Crystal & Symmetry & Functional & Result \\
\hline
Ag2CdSnSe2S2 & C2 & r2SCAN with spin–orbit coupling & energy separation of the spin-split valence bands 0.00 meV; valence-band spin-splitting constant 0.21 eV Å; conduction-band spin splitting Δ$_c$ 0.00 meV; spin-splitting parameter α of the conduction band 0.28 eV Å \\
C12H14N4O8P2 & P-1 & r2SCAN+rVV10 & nearest-neighbour H–O distance 1.01 angstrom; nearest-neighbour H–N distance 1.04 angstrom; nearest-neighbour C–H distance 1.08 angstrom; nearest-neighbour C–N distance 1.15 angstrom; closest C–C contact distance 1.38 angstrom; nearest-neighbour P–O distance 1.49 angstrom \\
monoclinic Ca$_2$ZnSi & P2$_1$/m & r2SCAN & average net Bader charge per Ca atom 1.34 e; average net Bader charge per Zn atom -0.90 e; average net Bader charge per Si atom -1.79 e \\
monoclinic Fe$_2$GaCl$_8$ & Cm & r2SCAN+U+rVV10 & N$_V$ (300 K) 4.3e+20 cm^-3; VB1–VB2 splitting in the spin channel of the VBM 0.77 eV; energy spacing ΔE between the α- and β-spin valence-band tops 0.52 eV \\